HSE06 + SOC run on Ag2Al2TeS3 [C2, #5], free holes finished: S (900 K, doping 1e+18 cm⁻³) = 809 μV/K, S (900 K, doping 1e+19 cm⁻³) = 611 μV/K, S (900 K, doping 1e+20 cm⁻³) = 412 μV/K, S (900 K, doping 1e+21 cm⁻³) = 213 μV/K
r²SCAN + SOC run on Ca2NbO3N [Cmc21], electrons finished: S (900 K, doping 1e+18 cm⁻³) = -742 μV/K, S (900 K, doping 1e+19 cm⁻³) = -544 μV/K, S (900 K, doping 1e+20 cm⁻³) = -348 μV/K, S (900 K, doping 1e+21 cm⁻³) = -169 μV/K
HSE06 + SOC run on SnSiO3 [R-3], electrons finished: S (900 K, doping 1e+18 cm⁻³) = -726 μV/K, S (900 K, doping 1e+19 cm⁻³) = -527 μV/K, S (900 K, doping 1e+20 cm⁻³) = -329 μV/K, S (900 K, doping 1e+21 cm⁻³) = -134 μV/K
r²SCAN + SOC run on hexagonal lanthanum chloride, free holes finished: S (900 K, doping 1e+18 cm⁻³) = 831 μV/K, S (900 K, doping 1e+19 cm⁻³) = 633 μV/K, S (900 K, doping 1e+20 cm⁻³) = 435 μV/K, S (900 K, doping 1e+21 cm⁻³) = 239 μV/K
HSE06 + SOC run on Sr2RuH6 [Fm-3m, #225], conduction-band electrons finished: S (900 K, doping 1e+18 cm⁻³) = -704 μV/K, S (900 K, doping 1e+19 cm⁻³) = -506 μV/K, S (900 K, doping 1e+20 cm⁻³) = -310 μV/K, S (900 K, doping 1e+21 cm⁻³) = -136 μV/K
r²SCAN + SOC run on Li2SnTeO6 [Pnn2, #34], free holes finished: S (900 K, doping 1e+18 cm⁻³) = 789 μV/K, S (900 K, doping 1e+19 cm⁻³) = 591 μV/K, S (900 K, doping 1e+20 cm⁻³) = 393 μV/K, S (900 K, doping 1e+21 cm⁻³) = 198 μV/K
HSE06 + SOC run on CeHf3O8 [P1, #1], free holes finished: S (900 K, doping 1e+18 cm⁻³) = 820 μV/K, S (900 K, doping 1e+19 cm⁻³) = 622 μV/K, S (900 K, doping 1e+20 cm⁻³) = 424 μV/K, S (900 K, doping 1e+21 cm⁻³) = 234 μV/K
r²SCAN + SOC run on Ba3Ir2H12 [P-3m1, #164], free holes (remark: The holes are so heavy that they may hop rather than move in bands, which the calculation assumes) finished: S (900 K, doping 1e+18 cm⁻³) = 836 μV/K, S (900 K, doping 1e+19 cm⁻³) = 638 μV/K, S (900 K, doping 1e+20 cm⁻³) = 439 μV/K, S (900 K, doping 1e+21 cm⁻³) = 237 μV/K
r²SCAN + SOC run on corundum-type Mg4Ta2O9, conduction-band electrons finished: S (900 K, doping 1e+18 cm⁻³) = -712 μV/K, S (900 K, doping 1e+19 cm⁻³) = -513 μV/K, S (900 K, doping 1e+20 cm⁻³) = -318 μV/K
r²SCAN + SOC run on Ag2HgSiSeS3 [Cm, #8], conduction-band electrons (remark: The undoped crystal's own electrons and holes change the coefficient by 10 μV/K or more up to 10¹⁸ per cm³ at 900 K, and the second set's often at heavier doping and lower temperature too. Those values hang on the gap, and on giving electrons and holes the same relaxation time. r2SCAN usually makes a gap too narrow. HSE06 gives these bands a gap of 1.33 eV) finished: S (900 K, doping 1e+18 cm⁻³) = -335 μV/K, S (900 K, doping 1e+19 cm⁻³) = -248 μV/K, S (900 K, doping 1e+20 cm⁻³) = -118 μV/K
HSE06 + SOC run on HgZn3S4 [P-43m], holes finished: S (900 K, doping 1e+18 cm⁻³) = 749 μV/K, S (900 K, doping 1e+19 cm⁻³) = 551 μV/K, S (900 K, doping 1e+20 cm⁻³) = 354 μV/K, S (900 K, doping 1e+21 cm⁻³) = 170 μV/K
HSE06 + SOC run on Hf3O3N2 [Cm, #8], conduction-band electrons finished: S (900 K, doping 1e+18 cm⁻³) = -697 μV/K, S (900 K, doping 1e+19 cm⁻³) = -498 μV/K, S (900 K, doping 1e+20 cm⁻³) = -300 μV/K, S (900 K, doping 1e+21 cm⁻³) = -113 μV/K
r²SCAN + SOC run on CaGe(PO4)2 [C2/c, #15], free holes finished: S (900 K, doping 1e+18 cm⁻³) = 776 μV/K, S (900 K, doping 1e+19 cm⁻³) = 578 μV/K, S (900 K, doping 1e+20 cm⁻³) = 381 μV/K, S (900 K, doping 1e+21 cm⁻³) = 192 μV/K
HSE06 + SOC run on MgCdZn2O4 [I-42m, #121], conduction-band electrons finished: S (900 K, doping 1e+18 cm⁻³) = -471 μV/K, S (900 K, doping 1e+19 cm⁻³) = -277 μV/K, S (900 K, doping 1e+20 cm⁻³) = -111 μV/K
r²SCAN + SOC run on trigonal Te [P3121], electrons (remark: The undoped crystal's own electrons and holes change the coefficient by 10 μV/K or more up to 10¹⁹ per cm³ at 600 K and up to 10²⁰ at 900 K, and the second set's often at heavier doping and lower temperature too. Those values, of which some even have their sign reversed, hang on the gap, and on giving electrons and holes the same relaxation time. r2SCAN usually makes a gap too narrow. HSE06 gives these bands a gap of 0.37 eV) finished: S (900 K, doping 1e+18 cm⁻³) = 48 μV/K, S (900 K, doping 1e+19 cm⁻³) = -61 μV/K, S (900 K, doping 1e+20 cm⁻³) = -271 μV/K, S (900 K, doping 1e+21 cm⁻³) = -174 μV/K
r²SCAN + SOC run on zinc indium selenide [I-4, #82], free holes finished: S (900 K, doping 1e+18 cm⁻³) = 699 μV/K, S (900 K, doping 1e+19 cm⁻³) = 501 μV/K, S (900 K, doping 1e+20 cm⁻³) = 308 μV/K, S (900 K, doping 1e+21 cm⁻³) = 142 μV/K
HSE06 + SOC run on bismuth selenoiodide [Pnma, #62], free holes finished: S (900 K, doping 1e+18 cm⁻³) = 737 μV/K, S (900 K, doping 1e+19 cm⁻³) = 555 μV/K, S (900 K, doping 1e+20 cm⁻³) = 358 μV/K, S (900 K, doping 1e+21 cm⁻³) = 173 μV/K
HSE06 + SOC run on IrAsSe [Pca21, #29], conduction-band electrons finished: S (900 K, doping 1e+18 cm⁻³) = -614 μV/K, S (900 K, doping 1e+19 cm⁻³) = -417 μV/K, S (900 K, doping 1e+20 cm⁻³) = -234 μV/K, S (900 K, doping 1e+21 cm⁻³) = -130 μV/K
HSE06 + SOC run on CuBO2 [I-42d], electrons finished: S (900 K, doping 1e+18 cm⁻³) = -552 μV/K, S (900 K, doping 1e+19 cm⁻³) = -356 μV/K, S (900 K, doping 1e+20 cm⁻³) = -171 μV/K
HSE06 + SOC run on Sn7GeO16 [Immm], holes finished: S (900 K, doping 1e+18 cm⁻³) = 688 μV/K, S (900 K, doping 1e+19 cm⁻³) = 490 μV/K, S (900 K, doping 1e+20 cm⁻³) = 294 μV/K, S (900 K, doping 1e+21 cm⁻³) = 112 μV/K
HSE06 + SOC run on Cu2CdSiTe2S2 [C2, #5], free holes finished: S (900 K, doping 1e+18 cm⁻³) = 665 μV/K, S (900 K, doping 1e+19 cm⁻³) = 469 μV/K, S (900 K, doping 1e+20 cm⁻³) = 288 μV/K, S (900 K, doping 1e+21 cm⁻³) = 146 μV/K
HSE06 + SOC run on ordered Sr0.75Ca0.25Se [Cmmm, #65], conduction-band electrons finished: S (900 K, doping 1e+18 cm⁻³) = -631 μV/K, S (900 K, doping 1e+19 cm⁻³) = -433 μV/K, S (900 K, doping 1e+20 cm⁻³) = -240 μV/K, S (900 K, doping 1e+21 cm⁻³) = -86 μV/K
r²SCAN + SOC run on Cu3AsSe2S2 [C2, #5], free holes (remark: The undoped crystal's own electrons and holes change the coefficient by 10 μV/K or more up to 10²¹ per cm³ at 300 K, up to 10²¹ at 600 K and up to 10²¹ at 900 K, and the second set's often at heavier doping and lower temperature too. Those values hang on the overlap, and on giving electrons and holes the same relaxation time. r2SCAN can close a real gap. HSE06 gives these bands a gap of 0.21 eV) finished: S (900 K, doping 1e+18 cm⁻³) = 49 μV/K, S (900 K, doping 1e+19 cm⁻³) = 50 μV/K, S (900 K, doping 1e+20 cm⁻³) = 56 μV/K, S (900 K, doping 1e+21 cm⁻³) = 83 μV/K
HSE06 + SOC run on Bi4Nb2O11 [P-1], electrons finished: S (900 K, doping 1e+18 cm⁻³) = -717 μV/K, S (900 K, doping 1e+19 cm⁻³) = -519 μV/K, S (900 K, doping 1e+20 cm⁻³) = -320 μV/K, S (900 K, doping 1e+21 cm⁻³) = -122 μV/K
r²SCAN + SOC run on CdSb2 [I4122, #98], conduction-band electrons (remark: The undoped crystal's own electrons and holes change the coefficient by 10 μV/K or more up to 10¹⁸ per cm³ at 300 K, up to 10¹⁹ at 600 K and up to 10¹⁹ at 900 K, and the second set's often at heavier doping and lower temperature too. Those values hang on the gap, and on giving electrons and holes the same relaxation time. r2SCAN usually makes a gap too narrow. HSE06 gives these bands a gap of 0.34 eV) finished: S (900 K, doping 1e+18 cm⁻³) = -85 μV/K, S (900 K, doping 1e+19 cm⁻³) = -124 μV/K, S (900 K, doping 1e+20 cm⁻³) = -109 μV/K
r²SCAN + SOC run on cristobalite-like germanium diselenide [I-42d, #122], free holes finished: S (900 K, doping 1e+18 cm⁻³) = 752 μV/K, S (900 K, doping 1e+19 cm⁻³) = 554 μV/K, S (900 K, doping 1e+20 cm⁻³) = 362 μV/K, S (900 K, doping 1e+21 cm⁻³) = 187 μV/K
r²SCAN + SOC run on Ba2SiSe4 [P21/m, #11], conduction-band electrons finished: S (900 K, doping 1e+18 cm⁻³) = -691 μV/K, S (900 K, doping 1e+19 cm⁻³) = -493 μV/K, S (900 K, doping 1e+20 cm⁻³) = -298 μV/K, S (900 K, doping 1e+21 cm⁻³) = -128 μV/K
r²SCAN + SOC run on KYHP3O10 [P-1, #2], conduction-band electrons finished: S (900 K, doping 1e+18 cm⁻³) = -556 μV/K, S (900 K, doping 1e+19 cm⁻³) = -359 μV/K, S (900 K, doping 1e+20 cm⁻³) = -172 μV/K, S (900 K, doping 1e+21 cm⁻³) = -27 μV/K
HSE06 + SOC run on barium magnesium fluoride [Cmc21, #36], conduction-band electrons finished: S (900 K, doping 1e+18 cm⁻³) = -555 μV/K, S (900 K, doping 1e+19 cm⁻³) = -358 μV/K, S (900 K, doping 1e+20 cm⁻³) = -173 μV/K
r²SCAN + SOC run on rock-salt praseodymium nitride, free holes (remark: The undoped crystal's own electrons and holes change the coefficient by 10 μV/K or more up to 10¹⁹ per cm³ at 300 K, up to 10²⁰ at 600 K and up to 10²⁰ at 900 K, and the second set's often at heavier doping and lower temperature too. Those values, of which some even have their sign reversed, hang on the gap, and on giving electrons and holes the same relaxation time. r2SCAN usually makes a gap too narrow. In the DFT code and without spin-orbit coupling, HSE06 gives these bands a gap of 0.54 eV) finished: S (900 K, doping 1e+18 cm⁻³) = -25 μV/K, S (900 K, doping 1e+19 cm⁻³) = -12 μV/K, S (900 K, doping 1e+20 cm⁻³) = 113 μV/K, S (900 K, doping 1e+21 cm⁻³) = 175 μV/K
r²SCAN + SOC run on Ag2PbGeS4 [Ama2], holes (remark: The undoped crystal's own electrons and holes change the coefficient by 10 μV/K or more up to 10¹⁸ per cm³ at 900 K, and the second set's often at heavier doping and lower temperature too. Those values hang on the gap, and on giving electrons and holes the same relaxation time. r2SCAN usually makes a gap too narrow) finished: S (900 K, doping 1e+18 cm⁻³) = 686 μV/K, S (900 K, doping 1e+19 cm⁻³) = 499 μV/K, S (900 K, doping 1e+20 cm⁻³) = 303 μV/K, S (900 K, doping 1e+21 cm⁻³) = 126 μV/K
HSE06 + SOC run on Ca2MgAsP [Cmc21, #36], conduction-band electrons finished: S (900 K, doping 1e+18 cm⁻³) = -575 μV/K, S (900 K, doping 1e+19 cm⁻³) = -379 μV/K, S (900 K, doping 1e+20 cm⁻³) = -201 μV/K, S (900 K, doping 1e+21 cm⁻³) = -96 μV/K